First-principles data

Compound	Symmetry	Theory	Remark	Result
CdCu2Se2SnTe2	Fmm2, orthorhombic	DFT (r2SCAN)	-	conventional cell volume 874.9 Å³; number of formula units Z 4
GeSi	P-3m1, trigonal	MACE-MPA-0 (machine-learned potential)	-	conventional cell volume 87.59 Å³; number of formula units Z 2
PtTl	P63/mmc, hexagonal	DFT (r2SCAN)	-	conventional cell volume 87.04 Å³; number of atoms in the cell 4; volume per atom 21.76 Å³
Sr2NH	R-3m	DFT (LDA)	-	conventional cell volume (hexagonal axes, Z = 3) 222.7 Å³
Cl4Cs2Pb	I4/mmm, tetragonal	r2SCAN+rVV10	-	conventional cell volume (Z = 2) 538.7 Å³; volume per atom 38.48 Å³
KNaS	Pnma, orthorhombic	DFT (r2SCAN)	-	conventional cell volume 299.4 Å³; number of formula units Z 4; volume per atom 24.95 Å³
TiAg2Al	Fm-3m	MS2	-	conventional cell volume (16 atoms) 260.2 Å³
ScInS2	R3m	DFT (PBEsol)	-	conventional cell volume (hexagonal axes) 258.8 Å³; number of atoms in the cell 12
Ag2BiSbS4	Imma	r2SCAN+D4	-	conventional cell volume 688.0 Å³; number of atoms in the cell 32
HfTe2	P63mc	r2SCAN+D4	-	conventional cell volume 192.0 Å³; number of atoms in the cell 6
AlMo2O8Rb	P-3m1, trigonal	PBE0	-	conventional cell volume (12 atoms) 206.5 Å³; volume per atom 17.21 Å³
SrYAuSe3	P21/m	DFT (PBEsol)	-	conventional cell volume 300.2 Å³; number of atoms in the cell 12
Co2GeP	P-6m2, hexagonal	DFT (LDA)	-	conventional cell volume (4 atoms) 48.17 Å³; volume per atom 12.04 Å³
CaGeN2	I-42d	hybrid DFT (HSE06)	-	conventional cell volume 210.4 Å³; number of formula units Z 4; volume per atom 13.15 Å³
MgS2Zn	I-42d, tetragonal	DFT (r2SCAN)	-	conventional cell volume 336.6 Å³; number of formula units Z 4; volume per atom 21.04 Å³
Ca2LaMgN	P4/mmm, tetragonal	r2SCAN+rVV10	-	conventional cell volume (5 atoms) 130.1 Å³
Ba4H10Sn	I4/m, tetragonal	DFT (PBEsol)	-	conventional cell volume (30 atoms) 555.6 Å³; volume per atom 18.52 Å³
NiSeO4	Cmcm	PBE+U	-	conventional cell volume (Z = 4) 298.6 Å³
AgCeO	P4/nmm, tetragonal	hybrid DFT (HSE06)	-	conventional cell volume 125.6 Å³; number of atoms in the cell 6
ZnO	F-43m	r2SCAN+D3(BJ)	-	conventional cell volume 93.44 Å³; number of atoms in the cell 8
AlBe3	P-6m2, hexagonal	PET-OMAD-S (machine-learned potential)	doubtful: it relaxed to a cell whose proportions differ from the given one's by over 8%	conventional cell volume 41.91 Å³; number of atoms in the cell 4; volume per atom 10.48 Å³
Cu2La	P6/mmm, hexagonal	PET-MAD (a learned potential that was trained on r2SCAN), at its own relaxed structure and not DFT's	-	conventional cell volume 61.17 Å³; number of formula units Z 1
Fe8Ga4V3W	Pm-3m, cubic	DFT (r2SCAN)	-	conventional cell volume (Z = 1) 197.4 Å³; volume per atom 12.34 Å³
ordered Hg0.5Zn0.5S0.5Te0.5	I212121, orthorhombic	PET-MAD-S 1.6+D3(BJ) (machine-learned potential)	-	conventional cell volume (16 atoms) 422.7 Å³